Simulation summary

* LiSe₂Sm [P3m1], temperature: 300, carriers: holes, doping: 19: AMSET in r2SCAN with spin-orbit coupling Seebeck coefficient with 10¹⁹ holes per cm³ at 300 K by AMSET 248 μV/K
* tetragonal PbTiO3 [P4mm], temperature: 300, bands: hse06, carriers: holes, doping: 19: AMSET (r2SCAN's bands fitted to HSE06's, with spin-orbit coupling) Seebeck coefficient with 10¹⁹ holes per cm³ at 300 K by AMSET 238 μV/K, peak power factor with holes at 300 K by AMSET 12.4 μW/(cm K²), peak figure of merit with holes at 300 K for an assumed lattice 0.28
* BiLiTe₂ [R-3m], temperature: 300, carriers: holes, doping: 19: AMSET in r2SCAN with spin-orbit coupling Seebeck coefficient with 10¹⁹ holes per cm³ at 300 K by AMSET 255 μV/K
* AcAl₂H [P3m1], temperature: 300, bands: hse06, carriers: holes, doping: 19: AMSET without the carriers' screening of phonons (r2SCAN's bands fitted to HSE06's, with spin-orbit coupling) Seebeck coefficient with 10¹⁹ holes per cm³ at 300 K by AMSET 269 μV/K
* Dy2O2Te [I4/mmm]: AMSET in r2SCAN with spin-orbit coupling Seebeck coefficient with 10¹⁹ holes per cm³ at 300 K by AMSET 393 μV/K
* BaHPPt [P2₁3], temperature: 300, carriers: holes, doping: 19: AMSET in r2SCAN with spin-orbit coupling Seebeck coefficient with 10¹⁹ holes per cm³ at 300 K by AMSET 466 μV/K